First-principles data

Compound & Space group & expt. & Functional & Heat capacity at constant pressure at 300 K (r2SCAN) [J/(mol K)] \\
\hline
MnCoB2 & Pmn21 & - & r2SCAN, quasi-harmonic to first order, at constant pressure, with the electrons' part, if any & 74.8 \\
AuGe$_{2}$ & Pbca, #61 & - & r2SCAN, quasi-harmonic to first order, at constant pressure, with the electrons' part, if any & 74.1 \\
Al$_{6}$Cu$_{6}$Er & Immm, #71 & - & r2SCAN, quasi-harmonic to first order, at constant pressure, with the electrons' part, if any & 306 \\
B$_{2}$CoFe & I-4m2, #119 & - & r2SCAN, quasi-harmonic to first order, at constant pressure, with the electrons' part, if any & 73.2 \\
stannite CdCu$_{2}$SiTe$_{4}$ & - & - & r2SCAN+rVV10, quasi-harmonic to first order, at constant pressure, with the electrons' part, if any & 191.2 \\
As$_{4}$Ca$_{4}$FNa$_{5}$O$_{16}$ & I-4, #82 & - & r2SCAN, quasi-harmonic to first order, at constant pressure, with the electrons' part, if any & 603 \\
CrB-type NiPr & - & - & r2SCAN, quasi-harmonic to first order, at constant pressure, with the electrons' part, if any & 50.8 \\
AlVO$_{4}$ (aluminum vanadate) & P-1, #2 & - & r2SCAN, quasi-harmonic to first order, at constant pressure, with the electrons' part, if any & 102.0 \\
La$_{6}$Ni$_{6}$P$_{17}$ & I-43m, #217 & - & r2SCAN, quasi-harmonic to first order, at constant pressure, with the electrons' part, if any & 650 \\
Lu$_{2}$S$_{3}$ (lutetium sulfide) & R-3c, #167 & - & r2SCAN, quasi-harmonic to first order, at constant pressure, with the electrons' part, if any & 116.5 \\
Cu$_{4}$YZn$_{8}$ & I4/mmm, #139 & - & r2SCAN, quasi-harmonic to first order, at constant pressure, with the electrons' part, if any & 325 \\
Be$_{2}$GeO$_{4}$ & I-42d, #122 & - & r2SCAN, quasi-harmonic to first order, at constant pressure, with the electrons' part, if any & 105.7 \\
hcp titanium (Ti) & - & heat capacity 6 cal/(mol K) (298 K) & r2SCAN, quasi-harmonic to first order, at constant pressure, with the electrons' part, if any & 24.1 \\
L12 yttrium trialuminide (YAl3) & - & - & r2SCAN, quasi-harmonic to first order, at constant pressure, with the electrons' part, if any & 93.6 \\
B-tantalum pentoxide (Ta2O5) & - & Ta2O5 (phase not stated): heat capacity 133.2 J/(mol K) & r2SCAN, quasi-harmonic to first order, at constant pressure, with the electrons' part, if any & 130.2 \\
monoclinic bismuth oxide (Bi2O3) & - & heat capacity 113.5 J/(mol K) (monoclinic, 298 K) & r2SCAN, quasi-harmonic to first order, at constant pressure, with the electrons' part, if any & 108.0 \\
Th$_{3}$N$_{4}$ (thorium(IV) nitride) & R-3m, #166 & heat capacity 37.1 cal/(mol K) (293 K) & r2SCAN, quasi-harmonic to first order, at constant pressure, with the electrons' part, if any & 149.1 \\
Ir$_{3}$La$_{2}$Ni & R-3m, #166 & - & r2SCAN, quasi-harmonic to first order, at constant pressure, with the electrons' part, if any & 150.6 \\
B19 IrW & - & - & r2SCAN, quasi-harmonic to first order, at constant pressure, with the electrons' part, if any & 49.2 \\
Hf$_{3}$Si$_{4}$Zr$_{2}$ & P2$_{1}$/c, #14 & - & r2SCAN, quasi-harmonic to first order, at constant pressure, with the electrons' part, if any & 207.0 \\
zircon-type scandium arsenate (ScAsO4) & - & - & r2SCAN, quasi-harmonic to first order, at constant pressure, with the electrons' part, if any & 108.6 \\
O$_{4}$SbSc & P2$_{1}$/c, #14 & - & r2SCAN, quasi-harmonic to first order, at constant pressure, with the electrons' part, if any & 111.0 \\
3C-gallium phosphide (GaP) & - & heat capacity 43.64 J/(mol K) & r2SCAN, quasi-harmonic to first order, at constant pressure, with the electrons' part, if any & 43.6 \\
Nd$_{3}$Te$_{4}$ & I4/mmm, #139 & - & r2SCAN, quasi-harmonic to first order, at constant pressure, with the electrons' part, if any & 175.0 \\
HfTiN & Cmmm & - & r2SCAN, quasi-harmonic to first order, at constant pressure, with the electrons' part, if any & 62.7 \\
N$_{16}$W$_{4}$Y$_{7}$Zr & P-1, #2 & - & r2SCAN, quasi-harmonic to first order, at constant pressure, with the electrons' part, if any & 532 \\
AlCaNi$_{2}$ & P6$_{3}$/mmc, #194 & - & r2SCAN, quasi-harmonic to first order, at constant pressure, with the electrons' part, if any & 94.8 \\
BiSc3Te2 & Immm & - & r2SCAN, quasi-harmonic to first order, at constant pressure, with the electrons' part, if any & 150.6 \\
BBaO$_{3}$ & Pnma, #62 & - & r2SCAN, quasi-harmonic to first order, at constant pressure, with the electrons' part, if any & 92.0 \\
rocksalt sodium chloride (NaCl) & Fm-3m, #225 & heat capacity 50 J/(mol K) (298 K) & r2SCAN+rVV10, quasi-harmonic to first order, at constant pressure, with the electrons' part, if any & 49.8 \\
BaY$_{2}$O$_{4}$ (barium yttrium oxide) & Pnma, #62 & - & r2SCAN, quasi-harmonic to first order, at constant pressure, with the electrons' part, if any & 150.5 \\
Ni$_{2}$Os$_{4}$Sc$_{3}$ & Cmcm, #63 & - & r2SCAN, quasi-harmonic to first order, at constant pressure, with the electrons' part, if any & 218.7 \\